Simulation summary

PBEsol+U gives CaMgS2O8 (P-3m1) a computed widest gap near the Fermi level of 5.750 eV and a computed gap between filled and empty levels of 5.750 eV.
BEEF-vdW gives Zn4SeTe2S (Cm) a hole mass (harmonic mean over directions) of 0.258 m_e and an energy of mixing from Zn4SeTe3 and Zn4SeS3 in the Cm structure of 31.86 meV/atom.
PBEsol predicts that ordered In0.75Al0.25Sb (Amm2) has a volume of 33.2 Å³ per atom.
r2SCAN gives KCoH3 (potassium cobalt hydride) (P6_3/mmc) a density of 2.72 g/cm³.